Simulation summary

Q: What does PBEsol, harmonic give for the cesium copper zirconium selenide CsCuZrSe$_3$ (space group Cmcm)?
A: The upper bound over lower bound of the lowest phononic bandgap from DFT-PBEsol (taken as 1 without a gap) is 1, the E$_{ZPE}$ from PBEsol phonons is 23.5 meV/atom and the harmonic lattice entropy at 298 K from PBEsol phonons is 247.2 J/(mol K).

Task: estimate the PBEsol, harmonic result for the cesium scandium molybdenum oxide CsScMo$_2$O$_8$ (space group P-3m1).
Answer: upper bound over lower bound of the lowest phononic bandgap from DFT-PBEsol (taken as 1 without a gap) 1.36, E$_{ZPE}$ from PBEsol phonons 64.8 meV/atom and harmonic lattice entropy at 298 K from PBEsol phonons 319 J/(mol K)

Q: What does PBEsol, harmonic give for Li$_5$Sr$_2$Mg$_2$O$_2$F$_9$ (space group P4mm)?
A: The upper bound over lower bound of the lowest phononic bandgap from DFT-PBEsol (taken as 1 without a gap) is 1, the E$_{ZPE}$ from PBEsol phonons is 55.0 meV/atom, the harmonic lattice entropy at 298 K from PBEsol phonons is 418 J/(mol K) and the volumetric heat capacity at 298 K (PBEsol, harmonic approximation) is 3.19 MJ/(m³·K).